Simulation summary

YAgZrS4 in Imma was studied in r2SCAN meta-GGA, where its second-order elastic constant C44 equals 31.0 GPa, its second-order elastic constant C55 equals 33.1 GPa and its second-order elastic constant C66 equals 16.8 GPa.
Ag(111) [Fm-3m] on top of InNbO4(010) [P2/c] was studied in r2SCAN+rVV10 (remark: this method failed a lab check: work of separation), where its interfacial work of separation equals 1.02 J/m².
Within PET-OMat-S (machine-learned potential), rhombohedral Sc2In2GaN5 in R-3m (remark: without LO-TO splitting) is found to have a highest optical phonon frequency at Γ of 617 cm-1.
MgGe3S2Se2 in R-3m was studied in DFT (PBEsol) (remark: doubtful), where its electron band mass equals 0.19 m₀.
cubic Ti4Pt2O in Fd-3m was studied in r2SCAN meta-GGA, where its density of states at the Fermi level equals 0.76 per eV per atom.
Within r2SCAN meta-GGA, monoclinic Ca3CuSn3 in C2/m is found to have an electronic density of states N(EF) with SO coupling of 0.25 per eV per atom.
Within r2SCAN meta-GGA, tetragonal La2NiIr3Sn4 in P-4m2 is found to have a density of states at the Fermi level of 0.59 per eV per atom.
The (001) surface of monoclinic Sr3Pt2O6 in C2/c (outermost layer Sr, subsurface O, from the bulk band edges) was studied in r2SCAN meta-GGA, where its VBM depth below vacuum equals 3.82 eV.
cubic Rb6BaI8 in Fm-3m was studied in r2SCAN+rVV10, where its mean Bader basin volume V_Bader of Rb equals 30.8 Å3, its mean Bader basin volume V_Bader of Ba equals 29.4 Å3 and its mean Bader basin volume V_Bader of I equals 62.6 Å3.
Within r2SCAN meta-GGA, orthorhombic SrAuSn2 in Cmcm is found to have a partial DOS of Sr 4d states at EF per eV and Sr atom of 0.28, a partial DOS of Au 5d states at EF per eV and Au atom of 0.094, a partial DOS of Sn 5s states at EF per eV and Sn atom of 0.067 and a partial DOS of Sn 5p states at EF per eV and Sn atom of 0.33.
Within r2SCAN meta-GGA, rhombohedral Sc4Zr3TaN8 in R-3m is found to have an unscreened Drude plasma frequency ħω_p of 5.86 eV, a lowest principal unscreened plasma frequency of 5.13 eV, a position of the lowest plasmon resonance of 2.56 eV, a width of the transparency window above the plasmon of 0.13 eV, a −ε1/ε2 at 633 nm of 3.8 and an absorptance averaged over the solar spectrum in the opaque limit of 27 %.
Within HSE06 + spin-orbit coupling, negative charge carriers (e⁻) in tetragonal Ca4Bi2O in I4/mmm is found to have a maximum S²σ/τ at 300 K of 5.5 ×10¹⁰ W/(m K² s), a maximum S²σ/τ at 600 K of 19 ×10¹⁰ W/(m K² s) and a maximum S²σ/τ at 900 K of 35 ×10¹⁰ W/(m K² s).
Within r2SCAN meta-GGA, orthorhombic SrCo2Al3 in Cmcm is found to have a density of states at the Fermi level of 0.55 per eV per atom.
Within r2SCAN meta-GGA, rhombohedral La4PdAgAu2 in R-3m is found to have a ΔEf of -0.68 eV per atom.
Within r2SCAN+rVV10, Ba2YAlS5 in Cmc21 (at 300 K) is found to have a median group velocity of heat-carrying phonons along the direction of lowest thermal conductivity of 1.9 km s⁻¹ and a median τph (heat carriers, lowest-κ direction) of 27 ps.
tetragonal MgHfN2 in I4_1/amd was studied in DD-r2SCANH with spin-orbit coupling, where its calculated band gap equals 1.95 eV.
Within HSE06 hybrid DFT, perovskite YRuO3 (+2.4% biaxial strain parallel to (010)) is found to have an atomic volume of 11.7 Å³ per atom.
Within r2SCAN meta-GGA, Ge substituting for Nb in NbB2 in P-3m1 (1 in 18) is found to have a D(E) averaged from about 0.4 eV below to about 0.4 eV above EF of 0.314 states/eV per atom.
tetragonal ScPt2Zn in I4/mmm was studied in r2SCAN meta-GGA, where its mean Bader basin volume V_Bader of Sc equals 9.3 Å3, its mean Bader basin volume V_Bader of Pt equals 20.6 Å3 and its mean Bader basin volume V_Bader of Zn equals 11.9 Å3.
Within HSE06 hybrid DFT, a F substitutional on S in tetragonal LaPS4 in I4_1/acd (at (x, y, z) = (0.1, 0.11, 0.0), Wyckoff 32g) is found to have a (+1/−1) transition level above the valence band of 1.94 eV and a (+1/−1) transition level below the conduction band of 1.59 eV.
Within PBE0, triclinic HgGaAlTe2SSe in P1 (remark: doubtful: it includes the strain energy of another functional's geometry) is found to have an E_mix (ref. HgGaAlS3Se and HgGaAlTe3Se, both P1) of 12.37 meV/atom.
The Y vacancy in rhombohedral RbYO2 in R-3m was studied in r2SCAN with HSE06 band edges, where its no-phonon line energy for electron trapping by the defect in charge state -2 equals 3.07 eV, its E_rel (e⁻ capture at q = -2) equals 1.02 eV, its mean phonon energy ħω for electron capture at q = -2 equals 40 meV, its Huang–Rhys factor (lower bound) for electron capture in the -2 charge state equals 25.8, its classical ΔEb for nonradiative electron capture at charge -2 equals 1.03 eV and its peak photon energy emitted if electron capture by the -2 charge state is radiative equals 2.05 eV.
The (100) surface of Co2Ni3Cu in P4/mmm (ending in half a plane of Ni over Co2Cu) was studied in r2SCAN meta-GGA, where its surface energy equals 2.46 J/m².
monoclinic Pb2HgO2Cl2 in C2/m (calculated at 300 K) was studied in r2SCAN+rVV10, where its lattice thermal conductivity κL in the a direction equals 1.2 W m⁻¹ K⁻¹, its b-direction phonon thermal conductivity kph equals 1.1 W m⁻¹ K⁻¹ and its lattice thermal conductivity κl in the c direction equals 0.80 W m⁻¹ K⁻¹.